First-principles data

PBEsol gives MgNbAl4 [F-43m] a volume of the conventional unit cell of 398.3 Å³ and a number of atoms in the cell of 24. PBEsol gives 4H-elemental silver [P63/mmc] a volume of the conventional unit cell (4 atoms) of 66.66 Å³ and a volume per atom of 16.67 Å³. PBEsol gives fluorite-type PtGa2 [Fm-3m] a volume of the conventional unit cell (12 atoms) of 207.2 Å³. r²SCAN+U+rVV10 gives CdI2-type cobalt dibromide a volume of the conventional unit cell (Z = 1) of 74.10 Å³ and a volume per atom of 24.70 Å³. r2SCAN predicts that LiPa3O8 [I4/mmm] has a volume of the conventional unit cell of 301.9 Å³ and a number of atoms in the cell of 24. r²SCAN+rVV10 predicts that LiGeBr3 [R3c] has a volume of the conventional unit cell (hexagonal axes, 30 atoms) of 827.4 Å³. r²SCAN+rVV10 gives SrGa2Te4 [Cccm] a volume of the conventional unit cell (28 atoms) of 918.4 Å³ and a volume per atom of 32.80 Å³. r²SCAN+rVV10 gives NaNbN2 [R-3m] a volume of the conventional unit cell (hexagonal axes) of 141.6 Å³ and a number of atoms in the cell of 12.